First-principles data

formula & space group & method & local magnetic moment on Co [μ_B] \\
\hline
Fe₅Co & P4/mmm & r2SCAN & 1.90 \\